DFT results

hexagonal Au2Ba (P6/mmm, hexagonal) was studied in LAK, where its unit cell volume (Z = 1) equals 92.01 Å³.

BaMgS2 (I-42d) was studied in HSEsol, where its cell volume equals 417.8 Å³, its number of atoms in the cell equals 16 and its volume per atom equals 26.11 Å³.

Within HSE, monoclinic HgCu2GeTeSe3 (Cm, monoclinic) is found to have a volume of the conventional unit cell of 396.0 Å³ and a number of atoms in the cell of 16.

monoclinic W2Ta3Hf3C8 (P2/m, monoclinic) was studied in HSE, where its unit cell volume equals 180.0 Å³ and its number of formula units Z equals 1.

Within HSE, TiZr8 (P6/mmm) is found to have a volume of the conventional unit cell (9 atoms) of 200.6 Å³.

Within HSE06+D3, matlockite-type bismuth oxyiodide is found to have a cell volume V (Z = 2) of 139.2 Å³ and a volume per atom of 23.20 Å³.

rhombohedral LuRb3Br6 (R-3, rhombohedral) was studied in r²SCAN, where its cell volume (hexagonal axes, 30 atoms) equals 1208 Å³ and its volume per atom equals 40.27 Å³.

Within GGA-PBE, rocksaline MoMgN2 is found to have a volume of the unit cell (8 atoms) of 79.48 Å³ and a volume per atom of 9.934 Å³.